Simulation summary

According to DFT (r2SCAN), La₂TiVS₆ in P2₁/c, #14 has a bulk modulus divided by modulus of rigidity of 2.01, a longitudinal sound velocity of 5.56 km s⁻¹, a transverse acoustic velocity of 3.04 km s⁻¹, a mean sound velocity vm of 3.39 km s⁻¹, a characteristic Debye temperature Θ of 365 K and a theoretical minimum κL of 0.85 W/m·K.

At the DFT (r2SCAN) level, MoPt₈ in I4/mmm, #139 (remark: metallic, and in good metals electrons carry most of the heat) shows a bulk modulus divided by modulus of rigidity of 3.24, a longitudinal sound velocity of 4.41 km s⁻¹, a transverse acoustic velocity of 2.06 km s⁻¹, a mean sound velocity vm of 2.32 km s⁻¹, a characteristic Debye temperature Θ of 279 K and a theoretical minimum κL of 0.77 W/m·K.

At the DFT (r2SCAN) level, WPd4Ag in Pmmm (remark: metallic, and in good metals electrons carry most of the heat) shows a bulk modulus divided by modulus of rigidity of 2.56, a longitudinal sound velocity of 4.72 km s⁻¹, a transverse acoustic velocity of 2.39 km s⁻¹, a mean sound velocity vm of 2.68 km s⁻¹, a characteristic Debye temperature Θ of 322 K and a theoretical minimum κL of 0.86 W/m·K.

At the DFT (r2SCAN) level, BaPdPtAs₂ in I4/mmm, #139 (remark: metallic, and in good metals electrons carry most of the heat) shows a bulk modulus divided by modulus of rigidity of 2.30, a longitudinal sound velocity of 4.01 km s⁻¹, a transverse acoustic velocity of 2.10 km s⁻¹, a mean sound velocity vm of 2.35 km s⁻¹, a characteristic Debye temperature Θ of 253 K and a theoretical minimum κL of 0.60 W/m·K.

According to DFT (r2SCAN), Sr₂CuAl₂ in Immm, #71 (remark: metallic, and in good metals electrons carry most of the heat) has a bulk modulus divided by modulus of rigidity of 1.58, a longitudinal sound velocity of 4.28 km s⁻¹, a transverse acoustic velocity of 2.51 km s⁻¹, a mean sound velocity vm of 2.78 km s⁻¹, a characteristic Debye temperature Θ of 278 K and a theoretical minimum κL of 0.59 W/m·K.

At the DFT (r2SCAN) level, Sr2YPd4Ge3 in P-4m2 (remark: metallic, and in good metals electrons carry most of the heat) shows a bulk modulus divided by modulus of rigidity of 2.90, a longitudinal sound velocity of 4.18 km s⁻¹, a transverse acoustic velocity of 2.03 km s⁻¹, a mean sound velocity vm of 2.28 km s⁻¹, a characteristic Debye temperature Θ of 246 K and a theoretical minimum κL of 0.60 W/m·K.

At the DFT (r2SCAN) level, CaGd₂O₄ in Fd3̄m, #227 shows a bulk modulus divided by modulus of rigidity of 2.48, a longitudinal sound velocity of 5.40 km s⁻¹, a transverse acoustic velocity of 2.76 km s⁻¹, a mean sound velocity vm of 3.10 km s⁻¹, a characteristic Debye temperature Θ of 362 K and a theoretical minimum κL of 0.94 W/m·K.

At the DFT (r2SCAN) level, GdFe₆Ga₆ in Immm, #71 (remark: metallic, and in good metals electrons carry most of the heat) shows a bulk modulus divided by modulus of rigidity of 1.78, a longitudinal sound velocity of 5.18 km s⁻¹, a transverse acoustic velocity of 2.94 km s⁻¹, a mean sound velocity vm of 3.26 km s⁻¹, a characteristic Debye temperature Θ of 400 K and a theoretical minimum κL of 1.0 W/m·K.